Within PBE+D3(BJ), InGaSb2 (P3m1) is found to have a cell volume V of 129.0 Å³ and a number of formula units Z of 1. Within HSE06, TiMo2N (P4/nmm) is found to have a cell volume V (8 atoms) of 100.5 Å³. Cs$_3$K$_2$NaAs$_2$ (No. 12) was studied in r2SCAN, where its cell volume V equals 751.5 Å³ and its number of atoms in the cell equals 16. Ru$_4$SiGe (No. 31) was studied in PBEsol, where its cell volume V equals 158.8 Å³ and its number of formula units Z equals 2. wurtzite CdTe (No. 186) was studied in PET-OMAD-S (machine-learned potential), where its cell volume V equals 137.1 Å³ and its number of atoms in the cell equals 4. CsCuO$_2$ (No. 148) was studied in r²SCAN+U, where its cell volume V (hexagonal axes) equals 1460 Å³, its number of formula units Z equals 18 and its volume per atom equals 20.28 Å³. Within r²SCAN+D3(BJ), In$_3$Ga$_3$SSe$_5$ (No. 8) is found to have a cell volume V of 640.2 Å³ and a number of formula units Z of 2. 2H-AgAlO$_2$ was studied in PET-MAD-S 1.6+D3(BJ) (machine-learned potential), where its cell volume V equals 87.08 Å³ and its number of formula units Z equals 2. Ga2NP (P1) was studied in PET-MAD-S 1.6 (machine-learned potential), where its cell volume V (8 atoms) equals 122.7 Å³. Within r2SCAN, Ti$_2$MoNi (No. 123) is found to have a cell volume V of 58.28 Å³, a number of formula units Z of 1 and a volume per atom of 14.57 Å³. Within PBEsol, YGa2 (P6/mmm) is found to have a cell volume V of 60.65 Å³ and a number of atoms in the cell of 3. Within r2SCAN, Fe$_7$NiRh (No. 1) is found to have a cell volume V (9 atoms) of 108.4 Å³ and a volume per atom of 12.04 Å³. Within r²SCAN+rVV10, RbLiPuBr5 (C2/c) is found to have a cell volume V of 1122 Å³ and a number of atoms in the cell of 32. Ru$_3$O$_8$ (No. 65) was studied in PBE, where its cell volume V (Z = 2) equals 245.2 Å³. AlTiO3 (R3c, #161) was studied in r2SCAN, where its cell volume V (hexagonal axes) equals 285.1 Å³ and its number of formula units Z equals 6. Within r2SCAN, Na2LiIrCl6 (R3) is found to have a cell volume V (hexagonal axes, 30 atoms) of 711.0 Å³.